Computed values

BaRh2Ga2 in I4/mmm | DFT (r2SCAN) | energy above the ground-state hull: 37 meV atom⁻¹ | E_coh: 4.43 eV atom⁻¹ | DOS at the Fermi level: 0.29 per eV per atom | γ_band: 3.40 mJ/(mol K²) | D_calc: 7.73 g/cm³
KNdPdO3 in C2/m | DFT (r2SCAN) | isochoric molar heat capacity at 50 K: 28.2 J/(mol K) | isochoric molar heat capacity at 100 K: 67.8 J/(mol K) | isochoric molar heat capacity at 200 K: 109.2 J/(mol K) | isochoric molar heat capacity at 298 K: 127.2 J/(mol K) | isochoric molar heat capacity at 600 K: 142.8 J/(mol K) | isochoric molar heat capacity at 1000 K: 147.0 J/(mol K)
Pd12Ag3Ge in P4/mmm | DFT (r2SCAN) | energy above the ground-state hull: 42 meV atom⁻¹ | E_coh: 3.96 eV atom⁻¹ | DOS at the Fermi level: 1.03 per eV per atom | γ_band: 38.9 mJ/(mol K²) | D_calc: 11.36 g/cm³
MgTi4N2S in P-6m2 | DFT (r2SCAN) | energy above the ground-state hull: 122 meV atom⁻¹ | E_coh: 5.51 eV atom⁻¹ | DOS at the Fermi level: 0.61 per eV per atom | γ_band: 11.44 mJ/(mol K²) | D_calc: 4.27 g/cm³
Ba3ZrOs2O9 in P6_3/mmc | DFT (r2SCAN) | energy above the ground-state hull: 12 meV atom⁻¹ | E_coh: 6.09 eV atom⁻¹ | DOS at the Fermi level: 0.45 per eV per atom | γ_band: 15.8 mJ/(mol K²) | D_calc: 8.14 g/cm³ | ΔHf (incl. SOC): -2.527 eV atom⁻¹
Ba4Bi3FeO12 in Im-3m | r2SCAN+U | energy above the ground-state hull: 31 meV atom⁻¹ | DOS at the Fermi level: 0.11 per eV per atom | γ_band: 5.2 mJ/(mol K²) | D_calc: 7.67 g/cm³ | ΔHf (incl. SOC): -2.027 eV atom⁻¹
LaCo3Ni2 in P6/mmm | DFT (r2SCAN) | energy above the ground-state hull: 101 meV atom⁻¹ | E_coh: 4.61 eV atom⁻¹ | DOS at the Fermi level: 0.90 per eV per atom | γ_band: 12.78 mJ/(mol K²) | D_calc: 8.39 g/cm³
MnCoB in Pmma | DFT (r2SCAN) | energy above the ground-state hull: 0.0 meV atom⁻¹ | E_coh: 5.09 eV atom⁻¹ | DOS at the Fermi level: 0.34 per eV per atom | γ_band: 2.37 mJ/(mol K²) | D_calc: 7.45 g/cm³
BaPt3P in P4/nmm | DFT (r2SCAN) | energy above the ground-state hull: 35 meV atom⁻¹ | E_coh: 5.35 eV atom⁻¹ | DOS at the Fermi level: 0.47 per eV per atom | γ_band: 5.60 mJ/(mol K²) | D_calc: 12.84 g/cm³ | ΔHf (incl. SOC): -0.806 eV atom⁻¹
NbNi3 in Pmmn | DFT (r2SCAN) | S_vib(50 K): 5.6 J/(mol K) | S_vib(100 K): 29.2 J/(mol K) | S_vib(200 K): 78.8 J/(mol K) | S_vib(298 K): 114.4 J/(mol K) | S_vib(600 K): 181.2 J/(mol K) | S_vib(1000 K): 231.6 J/(mol K)
Y2Fe5Co12 in R-3m | DFT (r2SCAN) | energy above the ground-state hull: 85 meV atom⁻¹ | E_coh: 4.73 eV atom⁻¹ | DOS at the Fermi level: 0.80 per eV per atom | γ_band: 35.9 mJ/(mol K²) | D_calc: 7.86 g/cm³
calcium disulfide (CaS2) in I4/mcm | DFT (r2SCAN) | lowest ω_opt(Γ) (< 0 if imaginary): 125.1 1/cm | average linear thermal expansion coefficient at room temperature: 14.78 10⁻⁶/K | linear thermal expansivity normal to the c-axis at room temperature: 11.33 10⁻⁶/K | linear thermal expansivity along c at room temperature: 21.69 10⁻⁶/K | Grüneisen parameter at room temperature: 1.490 | Cp (300 K): 68.88 J/(mol K)
Mg3VCoNi in F-43m, double counting: fixed, bands: pbesol, kelvin: 600 | PBEsol+DMFT at 600 K with a fixed double counting | share of the density of states projected onto magnetic ions at the poorer gap edge in dynamical mean-field theory (0 if there is no gap or a wide band sets it): 0.00 % | electronic heat capacity coefficient by DMFT: 19.8 mJ/(mol K²)
Y7NiSe5 in Cmcm | DFT (r2SCAN) | energy above the ground-state hull: 59 meV atom⁻¹ | E_coh: 5.15 eV atom⁻¹ | DOS at the Fermi level: 0.50 per eV per atom | γ_band: 15.5 mJ/(mol K²) | D_calc: 5.59 g/cm³
Fe4O5 in Cmcm | r2SCAN+U | S_vib(50 K): 6.3 J/(mol K) | S_vib(100 K): 36.0 J/(mol K) | S_vib(200 K): 110.7 J/(mol K) | S_vib(298 K): 176.4 J/(mol K) | S_vib(600 K): 315.0 J/(mol K) | S_vib(1000 K): 425.7 J/(mol K)
SrLa2Pd4As4 in Pmmm | DFT (r2SCAN) | energy above the ground-state hull: 18 meV atom⁻¹ | E_coh: 4.54 eV atom⁻¹ | DOS at the Fermi level: 0.25 per eV per atom | γ_band: 6.5 mJ/(mol K²) | D_calc: 7.74 g/cm³
Ba2YScS5 in Cmc2_1 | r2SCAN+rVV10 | S_vib(50 K): 30.6 J/(mol K) | S_vib(100 K): 98.1 J/(mol K) | S_vib(200 K): 212.4 J/(mol K) | S_vib(298 K): 292.5 J/(mol K) | S_vib(600 K): 443.7 J/(mol K) | S_vib(1000 K): 556.2 J/(mol K)
Co3NiTe8 in R-3 | PBEsol+DMFT | electronic specific heat coefficient: 27.41 mJ/(mol K²)
a-In0.57Ga0.33Sn0.1O1.55 | r2SCAN+rVV10 (remark: a learned potential made the glass) | vibrational entropy at room temperature: 2.55 k_B per atom | zero-point energy (ZPE): 64.6 meV atom⁻¹
beta-molybdenum digermanide (MoGe2) in I4/mmm, -0.8% uniaxial strain along [110] | PBEsol+DMFT | electronic specific heat coefficient: 1.419 mJ/(mol K²)
PdCu2Ag in P4/mmm | DFT (PBEsol) | lowest ω_opt(Γ) (< 0 if imaginary): 115.0 1/cm | Cp (300 K): 98.52 J/(mol K) | S at 298.15 K: 142.44 J/(mol K)
chalcopyrite-type BeSiP2 | DFT (r2SCAN) | S_vib(50 K): 1.6 J/(mol K) | S_vib(100 K): 11.2 J/(mol K) | S_vib(200 K): 38.4 J/(mol K) | S_vib(298 K): 64.4 J/(mol K) | S_vib(600 K): 123.6 J/(mol K) | S_vib(1000 K): 172.4 J/(mol K)
TaNbSn in I4mm | PBEsol+DMFT | electronic specific heat coefficient: 3.471 mJ/(mol K²)
a-Ge7Sb25Te68 | r2SCAN+rVV10 (remark: a learned potential made the glass) | vibrational entropy at room temperature: 6.05 k_B per atom | zero-point energy (ZPE): 17.1 meV atom⁻¹